DFT results

Crystal & Space group & System & Theory & Result \\
\hline
MnFe4Si3 & Amm2 & - & PBEsol, harmonic & ratio of upper to lower edge frequency of the lowest phonon band gap (PBEsol, 1 if no gap) 1; harmonic ZPVE at the GGA-PBEsol level 49.3 meV atom⁻¹; PBEsol vibrational entropy S$_{vib}$ at 298 K 184.8 J/(mol K) \\
Au$_2$Ba & P6/mmm & element: Ba & PBEsol, harmonic & ratio of upper to lower edge frequency of the lowest phonon band gap (PBEsol, 1 if no gap) 1; harmonic ZPVE at the GGA-PBEsol level 13.4 meV atom⁻¹; PBEsol vibrational entropy S$_{vib}$ at 298 K 162.3 J/(mol K); phonon band centre of the Ba sublattice (DFT-PBEsol) 79 cm-1; PBEsol average force constant of barium 53 N/m; 1D u$_{rms}$ (Ba, 0 K, PBEsol) 0.0415 Å \\